Simulation summary

Task: estimate the r²SCAN+rVV10 result for ClO₃F (R3m).
Answer: volume of the conventional unit cell (hexagonal axes) 235.8 Å³ and number of atoms in the cell 15

Q: What does r²SCAN+rVV10 give for GeSbTe₃ (R3m)?
A: The volume of the conventional unit cell (hexagonal axes, 15 atoms) is 453.6 Å³ and the volume per atom is 30.24 Å³.

Q: What does DFT-LDA give for CaAg6Sn2 (P4/mmm)?
A: The volume of the conventional unit cell (Z = 1) is 179.9 Å³.

Task: estimate the PET-OMat-S (machine-learned potential) result for Ga₅PAsSb₃ (R3m).
Answer: volume of the conventional unit cell (hexagonal axes) 807.0 Å³ and number of formula units Z 3

Task: estimate the AM05 result for Ag3Zn (Pm-3m).
Answer: volume of the conventional unit cell (Z = 1) 64.08 Å³ and volume per atom 16.02 Å³

Task: estimate the rev-vdW-DF2 result for ZnCdPbO₃ (P4mm).
Answer: volume of the conventional unit cell (Z = 2) 196.7 Å³ and volume per atom 16.39 Å³

Task: estimate the r²SCAN+D4 result for selenium trioxide (Se₄O₁₂) (I-4).
Answer: volume of the conventional unit cell (Z = 2) 497.3 Å³

Task: estimate the r2SCAN meta-GGA result for LaSc₂Fe₉ (R-3m).
Answer: volume of the conventional unit cell (hexagonal axes, 36 atoms) 540.7 Å³

Task: estimate the r2SCAN meta-GGA result for ScVAs2O8 (C2/m).
Answer: volume of the conventional unit cell 292.3 Å³ and number of formula units Z 2

Task: estimate the DFT (PBEsol) result for Pt₂Ge₃ (P6₃/mmc).
Answer: volume of the conventional unit cell 176.1 Å³, number of formula units Z 2 and volume per atom 17.61 Å³

Task: estimate the r2SCAN meta-GGA result for K3BiO4 (P2/c).
Answer: volume of the conventional unit cell (16 atoms) 276.2 Å³

Q: What does DFT (PBEsol) give for Ti₂Cu₂Si₂AsP (P4mm)?
A: The volume of the conventional unit cell (8 atoms) is 109.8 Å³ and the volume per atom is 13.72 Å³.

Task: estimate the r2SCAN meta-GGA result for LiAgCuPS₄ (Aem2).
Answer: volume of the conventional unit cell (32 atoms) 620.0 Å³

Q: What does r2SCAN meta-GGA give for Ti2RhAl (I4/mmm)?
A: The volume of the conventional unit cell is 122.6 Å³ and the number of formula units Z is 2.

Task: estimate the r2SCAN meta-GGA result for rocksalt lead polonide.
Answer: volume of the conventional unit cell (Z = 4) 296.3 Å³ and volume per atom 37.04 Å³

Task: estimate the rigid-ion Morse (force field) result for Zr2TiGeO8 (Cm).
Answer: volume of the conventional unit cell 321.4 Å³, number of formula units Z 2 and volume per atom 13.39 Å³

Task: estimate the AM05 result for rocksalt gallium(III) phosphide.
Answer: volume of the conventional unit cell 131.0 Å³, number of atoms in the cell 8 and volume per atom 16.38 Å³

Task: estimate the r2SCAN meta-GGA result for LiFe(CN₂)₂ (Pnnm).
Answer: volume of the conventional unit cell 165.8 Å³ and number of atoms in the cell 16

Task: estimate the r²SCAN+rVV10 result for K₆AtCl₅ (C2/m).
Answer: volume of the conventional unit cell 789.8 Å³, number of formula units Z 2 and volume per atom 32.91 Å³

Task: estimate the r2SCAN meta-GGA result for Sr₂Ag₅Sn₃ (Ibam).
Answer: volume of the conventional unit cell (Z = 4) 996.4 Å³

Task: estimate the DFT (PBEsol) result for SnGe (P6₃/mmc) (remark: doubtful: it relaxed to a cell whose proportions differ from the given one's by over 8%).
Answer: volume of the conventional unit cell 100.1 Å³ and number of atoms in the cell 4

Task: estimate the DFT (PBE) result for scandium(III) oxide (Sc₂O₃) (R-3c).
Answer: volume of the conventional unit cell (hexagonal axes) 358.7 Å³ and number of atoms in the cell 30

Task: estimate the r2SCAN meta-GGA result for Zr₄TaC₅ (I4/m).
Answer: volume of the conventional unit cell (Z = 2) 252.2 Å³ and volume per atom 12.61 Å³

Q: What does HSE06 hybrid DFT give for orthorhombic stannous tungstate?
A: The volume of the conventional unit cell is 332.9 Å³ and the number of atoms in the cell is 24.

Task: estimate the PET-MAD-S 1.6 (machine-learned potential) result for Zr₂Al₃ (Cmcm).
Answer: volume of the conventional unit cell (20 atoms) 373.4 Å³ and volume per atom 18.67 Å³

Q: What does r2SCAN meta-GGA give for BaTeF₆ (C2/m)?
A: The volume of the conventional unit cell (Z = 2) is 406.1 Å³.

Q: What does rev-vdW-DF2 give for WMoP₂Br₂ (P-6m2)?
A: The volume of the conventional unit cell is 112.0 Å³ and the number of formula units Z is 1.

Task: estimate the DFT (PBEsol) result for PbCu₁₆Be₇Ge₈Te₃₂ (P-4).
Answer: volume of the conventional unit cell 1640 Å³ and number of formula units Z 1

Q: What does r²SCAN+rVV10 give for Cs₂AgMnSe₄ (Fddd)?
A: The volume of the conventional unit cell is 2048 Å³, the number of formula units Z is 8 and the volume per atom is 32.00 Å³.

Q: What does r²SCAN+SOC give for HfZrPd₄ (Cmmm)?
A: The volume of the conventional unit cell (12 atoms) is 203.8 Å³.

Q: What does SevenNet-0+D3(BJ) (machine-learned potential) give for Sr2OI2 (Cmmm)?
A: The volume of the conventional unit cell is 300.6 Å³ and the number of formula units Z is 2.

Q: What does r²SCAN+D3(BJ) give for V₃S₂ (I4/mmm)?
A: The volume of the conventional unit cell (10 atoms) is 142.7 Å³.